Formula & Symmetry & System & Functional & ε$_∞$ (IPA+SOC) \\
\hline
IrTe6Cl3 & R-3c & gap: HSE06, wavelength: 589, thickness: 500 & PBE with spin-orbit coupling, by independent particles and with the shift to HSE06's gap & 10.59 \\